Simulation summary

Na2PbZnF6 (Fm-3m); optB88-vdW; unit-cell volume (Z = 4): 690.0 Å³
Mo2H (I41/amd); SG4; unit cell volume: 264.0 Å³; number of formula units Z: 8; volume per atom: 11.00 Å³
KZrO3 (C2/m); GGA-PBEsol; cell volume (20 atoms): 285.9 Å³; volume per atom: 14.29 Å³
Bi3SbS2Se2Te2 (Pm); rev-vdW-DF2; unit-cell volume: 300.3 Å³; number of atoms in the cell: 10
Sn2SSe (Pmc21); rev-vdW-DF2; unit cell volume: 209.0 Å³; number of formula units Z: 2; volume per atom: 26.13 Å³
SrAgAl3Ga3 (P4mm); r2SCAN meta-GGA; volume of the unit cell (8 atoms): 162.6 Å³
Ta3Nb3C5N (Pm); MACE-MPA-0 (machine-learned potential); volume of the unit cell: 144.6 Å³; number of formula units Z: 1
In2PSb (I-42d); r2SCAN+D3(BJ); unit cell volume: 474.3 Å³; number of formula units Z: 4
TaVNb2W2C6 (Amm2); MACE-MPA-0 (machine-learned potential); volume of the unit cell: 257.0 Å³; number of atoms in the cell: 24
La12Co5Ni (C2/m); r2SCAN+rVV10; unit cell volume (Z = 2): 1081 Å³
NiHf23N12 (Pmm2); r2SCAN meta-GGA; unit cell volume (36 atoms): 546.8 Å³
HfSnS4 (Cmmm); GGA-PBEsol; conventional cell volume: 274.2 Å³; number of atoms in the cell: 12
Ti2ZrMoC4 (C2/m); GGA-PBE; unit cell volume: 174.2 Å³; number of atoms in the cell: 16
Ni3SnN (Pm-3m); r2SCAN+rVV10; unit cell volume: 57.25 Å³; number of atoms in the cell: 5; volume per atom: 11.45 Å³
FrPtH2 (Cmcm); GGA-PBEsol; conventional cell volume: 359.9 Å³; number of atoms in the cell: 16
C10H10I4N2Zn (P21/c); r2SCAN+D3(BJ)-ATM; unit cell volume (Z = 4): 1721 Å³
Sc2IrAg (P4/mmm); MACE-MPA-0 (machine-learned potential); cell volume (Z = 1): 74.07 Å³; volume per atom: 18.52 Å³
HfTiTe4 (Imm2); GGA-PBEsol; volume of the conventional unit cell: 334.7 Å³; number of formula units Z: 2
L11 CuPt (R-3m); r2SCAN meta-GGA; unit-cell volume (hexagonal axes): 81.89 Å³; number of formula units Z: 3
La2MgCo4 (Cmmm); r2SCAN meta-GGA; unit cell volume: 285.5 Å³; number of formula units Z: 2
Heusler Ni2TiAl; r2SCANh; cell volume V: 198.4 Å³; number of formula units Z: 4
SiO2 (I-4); rigid-ion Morse (force field) (remark: doubtful); unit cell volume (24 atoms): 383.8 Å³; volume per atom: 15.99 Å³
Ge2V2Te5 (P-3m1); rVV10; cell volume (Z = 1): 244.7 Å³; volume per atom: 27.18 Å³
Mg4CuGaO6 (P2/m); SevenNet-l3i5 (machine-learned potential); conventional cell volume: 118.8 Å³; number of formula units Z: 1